Simulation summary

Crystal, Space group, Case, Method, "F_vib(600 K, SCPH, MLIP) [meV atom⁻¹]", "Lattice vibrational entropy at T = 600 K (SCPH, ML force field) [J/(mol K)]", Temperature above which the structure is dynamically stable by SCPH with a machine-learning interatomic potential [K]
Mg2AgSbTe, P3m1, temperature: 600, "PET-MAD, anharmonic (SCPH), on a structure that the potential relaxed and DFT didn't", -219.2, 297.5, 830